Calculated properties

uranium monosilicide (USi) (Pnma) was studied in r²SCAN, where its unit-cell volume equals 176.5 Å³ and its number of atoms in the cell equals 8. Ga2PSb (R3m) was studied in PET-OMAD-S (machine-learned potential), where its unit-cell volume (hexagonal axes) equals 289.2 Å³ and its number of atoms in the cell equals 12. NdPt3BeB (P-6m2) was studied in r²SCAN+rVV10, where its unit-cell volume equals 88.50 Å³ and its number of formula units Z equals 1. ScTa2In4 (I4/mmm) was studied in HSE, where its unit-cell volume equals 295.1 Å³ and its number of atoms in the cell equals 14.